Simulation summary

Q: What does r2SCAN give for tetragonal Pd2SrB2C [No. 139]?
A: The reflectance dip wavelength is 610 nm and the reflectivity at the dip is 40 %.

Task: estimate the r2SCAN result for monoclinic Sc6Ge2Te3Se [No. 12].
Answer: reflectance dip wavelength 490 nm and reflectivity at the dip 34 %

Task: estimate the r2SCAN result for tetragonal InAuNi2 [No. 119].
Answer: reflectance dip wavelength 390 nm and reflectivity at the dip 40 %

Q: What does r2SCAN give for cubic CoMnHf2 [No. 225]?
A: The reflectance dip wavelength is 550 nm and the reflectivity at the dip is 48 %.

Q: What does r2SCAN give for HoCuPb [P63/mmc]?
A: The reflectance dip wavelength is 470 nm and the reflectivity at the dip is 40 %.

Q: What does r2SCAN give for MnSn2 [I4/mcm]?
A: The reflectance dip wavelength is 450 nm and the reflectivity at the dip is 61 %.

Task: estimate the r2SCAN result for tetragonal CuZrSc4 [No. 123].
Answer: reflectance dip wavelength 400 nm and reflectivity at the dip 40 %

Q: What does r2SCAN give for AgMnS2 [P63/mmc]?
A: The reflectance dip wavelength is 410 nm and the reflectivity at the dip is 26 %.

Task: estimate the r2SCAN result for orthorhombic Ga3Ru4Ge [No. 47].
Answer: reflectance dip wavelength 660 nm and reflectivity at the dip 26 %

Task: estimate the r2SCAN result for tetragonal In4Ag2Sc [No. 123].
Answer: reflectance dip wavelength 480 nm and reflectivity at the dip 58 %

Task: estimate the r2SCAN result for VMoC [P3m1].
Answer: reflectance dip wavelength 580 nm and reflectivity at the dip 52 %

Q: What does r2SCAN give for trigonal Ga2Pt2MgSr [No. 164]?
A: The reflectance dip wavelength is 400 nm and the reflectivity at the dip is 40 %.

Task: estimate the r2SCAN result for LaOs4Sb12 [Im-3].
Answer: reflectance dip wavelength 720 nm and reflectivity at the dip 46 %

Task: estimate the r2SCAN result for rhombohedral GaPt4MgSc2 [No. 166].
Answer: reflectance dip wavelength 400 nm and reflectivity at the dip 30 %

Q: What does r2SCAN give for hexagonal ZnCaSi [No. 194]?
A: The reflectance dip wavelength is 740 nm and the reflectivity at the dip is 46 %.

Q: What does r2SCAN give for tetragonal RuY2Si2 [No. 127]?
A: The reflectance dip wavelength is 600 nm and the reflectivity at the dip is 42 %.

Q: What does r2SCAN give for cubic ZnCuPtMg [No. 216]?
A: The reflectance dip wavelength is 420 nm and the reflectivity at the dip is 39 %.

Task: estimate the r2SCAN result for tetragonal PdIrSc2 [No. 123].
Answer: reflectance dip wavelength 410 nm and reflectivity at the dip 28 %

Q: What does r2SCAN give for ZrTa2 [P63/mmc]?
A: The reflectance dip wavelength is 700 nm and the reflectivity at the dip is 57 %.

Task: estimate the r2SCAN result for trigonal Ga2Au2ScCa [No. 164].
Answer: reflectance dip wavelength 440 nm and reflectivity at the dip 42 %

Task: estimate the r2SCAN+rVV10 result for trigonal La2BaTe3 [No. 164].
Answer: reflectance dip wavelength 520 nm and reflectivity at the dip 12 %

Task: estimate the r2SCAN result for orthorhombic In4Rh2YLa [No. 38].
Answer: reflectance dip wavelength 550 nm and reflectivity at the dip 47 %

Q: What does r2SCAN give for monoclinic Bi2GaInAu4 [No. 10]?
A: The reflectance dip wavelength is 520 nm and the reflectivity at the dip is 72 %.

Q: What does r2SCAN give for cubic RuZrSb [No. 216]?
A: The reflectance dip wavelength is 620 nm and the reflectivity at the dip is 26 %.